## tetragonal Ni12Pd3Mn (P4/mmm)
PBEsol results
calculated electronic band gap: 0.00 eV

## La6Ru2Pd (C2/m)
r2SCAN results
volume: 31.5 Å³ per atom

## cubic AlCo2W (Fm-3m), keeping the TaCo2Al lattice
r2SCAN results
total magnetic moment per atom: 0.73 μB per atom

## hexagonal Sn2BaAs2 (P6_3/mmc)
r2SCAN+rVV10 results
compression modulus: 45 GPa

## BaB4O7 (Pnma), neutral Ba vacancy, Ba-rich
r2SCAN results
formation enthalpy: 11.14 eV

## monoclinic barium trimolybdate (P2_1/c)
r2SCAN results
principal component of the electric field gradient at the barium site: -10.2 ×10²¹ V/m²
asymmetry parameter η of the Ba EFG tensor: 0.30
absolute value of the nuclear quadrupole coupling constant of barium: 58.3 MHz
highest Ba NQR frequency: 29.6 MHz

## R3m InSe(0001) with a F-43m InP(111)A overlayer, coincidence cell 2
r2SCAN+rVV10 results
work of separation: 0.384 J m⁻²
shortest nearest-neighbor distance across the interface: 3.09 Å
interfacial dipole shift: -0.0308 eV

## orthorhombic SnAgLaTe3 (Cmcm)
r2SCAN+rVV10 results
VB1–VB2 splitting: 0.09 eV

## Ca3MgU2N6 (C2/m)
HSE06 results
calculated direct band gap: 2.30 eV

## tetragonal In3Hg2Ag3Te8 (P-4), T = 300 K
r2SCAN+rVV10 results
a-axis κph within one 100 nm crystallite: 0.53 W/(m K)
lattice thermal conductivity along the b axis within a single 100 nm grain: 0.53 W/(m K)
c-axis lattice thermal conductivity of a single 100 nm grain: 0.42 W/(m K)

## BaCaPdAu (R3m)
r2SCAN results
plasma frequency ωp: 3.46 eV
Fermi-surface rms average of vF: 5.54 ×10⁵ m/s
λ × ρ0: 23.5 ×10⁻¹⁶ Ω m²
smallest principal plasma frequency: 3.39 eV
ωp,max: 3.49 eV
resistivity × MFP along the best axis: 23.2 ×10⁻¹⁶ Ω m²

## triclinic ordered Hf0.875Zr0.125O2 (P1)
r2SCAN results
DOS effective mass md* of the conduction band: 4.9 m_0
300 K effective density of conduction-band states NC: 2.7e+20 cm^-3
energy separation to the next conduction band: 0.07 eV
effective hole mass: 2.2 m_0
m*_DOS,h: 2.7 m_0
effective valence band density of states (300 K): 1.1e+20 cm^-3